Q: What does r2SCAN+rVV10 give for Cs3Ta2Ni3S8 (space group C2)?
A: The opposite-spin valence band edge below the VBM is 0.43 eV and the energy separation between the spin-up and spin-down conduction band minima is 1.47 eV.

Q: What does PBEsol+DMFT at 600 K with a fixed double counting, paramagnetic give for TmFeRh2 (space group Fm-3m) (double counting: fixed, bands: pbesol, kelvin: 600) (remark: 4f levels left out; 4f moments left out)?
A: The paramagnetic DMFT band gap is 0.0 eV, the largest dynamically screened local magnetic moment along a single axis in the paramagnetic phase (DMFT) is 2.98 Bohr magnetons and the largest instantaneous local magnetic moment along one axis from DMFT is 3.10 Bohr magnetons.

Task: estimate the r²SCAN result for the (100) surface of Sr2Ga2S5 (space group Pbca) (ending in half a plane of Sr2S2 over S, from the bulk band edges).
Answer: E_vac − E_CBM 2.14 eV

Task: estimate the PBEsol result for Ga5MnTi2 (space group #123).
Answer: atomic volume 14.3 A^3/atom

Task: estimate the HSE06+SOC result for AlAs/Al0.1875Ga0.8125As on GaAs(110).
Answer: electron barrier from AlAs into Al0.1875Ga0.8125As 0.036 eV, hole barrier from AlAs into Al0.1875Ga0.8125As -0.470 eV, theoretical band gap of AlAs 1.969 eV and theoretical band gap of Al0.1875Ga0.8125As 1.534 eV

Task: estimate the r2SCAN+rVV10 result for P41212 SiO2(100) on F-43m InP(110).
Answer: minimum atom–atom distance between film and substrate 1.67 Å

Q: What does r²SCAN give for AlZn2CuLa (space group #44)?
A: The La 5d projected DOS at the Fermi level (states/eV per La atom) is 1.34, the La 4f projected DOS at the Fermi level (states/eV per La atom) is 0.091, the Cu 3d projected DOS at the Fermi level (states/eV per Cu atom) is 0.13, the Zn 3d projected DOS at the Fermi level (states/eV per Zn atom) is 0.015 and the Al 3p projected DOS at the Fermi level (states/eV per Al atom) is 0.67.

Q: What does HISS+SOC give for CuCaTeF (space group #129)?
A: The atomic volume is 19.1 A^3/atom.

Q: What does r2SCAN with HSE06's shift give for amorphous Sn19.4Zn13.2Al6.2O61.2 (remark: a learned potential made the glass)?
A: The RI at 633 nm is 1.998.

Task: estimate the r2SCAN+rVV10 result for CaRbSbBr6 (space group #149).
Answer: mean net atomic charge of Rb from Bader analysis 0.86 e, mean net atomic charge of Ca from Bader analysis 1.56 e, mean net atomic charge of Sb from Bader analysis 1.46 e and mean net atomic charge of Br from Bader analysis -0.65 e

Task: estimate the r2SCAN shifted to the HSE06 gap+SOC result for Mg4SnSi (space group P4/mmm).
Answer: theoretical blueshift of the absorption onset from the bandgap 1.63 eV, threshold energy for direct absorption of 10 per micrometer 2.35 eV, direct absorption coefficient at 589 nm 3.1 per μm and theoretical maximum power conversion efficiency of a 0.5 μm thick solar cell from direct absorption 0.2 %

Q: What does r2SCAN with HSE06 band edges give for a Li-on-Mg substitution (Li_Mg) in Zn2MgS3 (space group #44) (remark: further charges may be stable)?
A: The ε(0/-) − E_v is 0.61 eV and the E_c − ε(0/-) is 3.08 eV.